Computed values

| Crystal | Symmetry | System | Method | Remark | Result | lab value |
|---|---|---|---|---|---|---|
| monoclinic FeSi | C2/m, no. 12 | - | r2SCAN | - | plasma frequency 2.13 eV; rms Fermi velocity 2.42 ×10⁵ m/s; resistivity times mean free path 29.1 ×10⁻¹⁶ Ω m²; lowest plasma frequency 1.15 eV; highest plasma frequency 2.99 eV; resistivity times mean free path along best axis 16.6 ×10⁻¹⁶ Ω m² | - |
| tetragonal Bi2LaO4Br | P4/mmm, no. 123 | - | WC | - | volume 18.4 Å³/atom | - |
| orthorhombic Ag3Cu2Zr | Imm2, no. 44 | - | r2SCAN | - | density of states within about 0.4 eV of the Fermi level 0.470 states/eV per atom | - |
| tetragonal Ti3Bi4O12 | - | - | HSE06 | - | computed least direct gap 3.66 eV; computed band gap with spin-orbit coupling 2.37 eV; computed least direct gap with spin-orbit coupling 3.17 eV | Ti3Bi4O12 (phase not stated): band gap = 2.9 eV |
| tetragonal MoNb5Ta2 | I4/mmm, no. 139 | - | r2SCAN | - | interband ε2 (0.5 eV) 75; interband ε2 (0.75 eV) 24; interband ε2 (1 eV) 13; interband ε2 (1.25 eV) 12; interband ε2 (1.5 eV) 15; interband ε2 (2 eV) 20 | - |
| YSc3(BO3)4 | P-1 | (1-12) surface, ending in 3 O over O | r2SCAN | - | surface energy 0.92 J/m2 | - |
| Tl2U2Se5 | Cmce | - | r2SCAN+rVV10 | - | electron effective mass 4.40 m_e | - |
| monoclinic Al3Au2PtTiZrHf | Pm, no. 6 | - | r2SCAN-L | doubtful: it includes the strain energy of another functional's geometry | formation energy -0.70 eV/atom | - |
| hexagonal Rh3DySi2 | P6/mmm, no. 191 | - | r2SCAN | - | permittivity at 633 nm (ε1) 0.47; permittivity at 633 nm (ε2) 16 | - |
| triclinic SnMnF6 | P-1, no. 2 | - | HSE06 | not the ground state | density 3.698 g/cm³; mean distance to the nearest neighbour 1.988 Å; lattice constant a 5.624 Å; lattice constant c 14.15 Å; mean distance from the Mn site to its 4 nearest neighbours 2.115 Å | SnMnF6 (LiSbF6 type, R-3): density = 3.99 g/cm³ (from X-ray cell) |
| tetragonal Ca8As5H | I-4, no. 82 | - | r2SCAN+rVV10 | - | volume 24.7 Å³/atom | - |
| rhombohedral MgPtB2O6 | R-3, no. 148 | - | r2SCAN | - | rms displacement along one axis at 298 K (Mg) 0.070 Å; rms displacement along one axis at 298 K (Pt) 0.048 Å; rms displacement along one axis at 298 K (B) 0.064 Å; rms displacement along one axis at 298 K (O) 0.069 Å | - |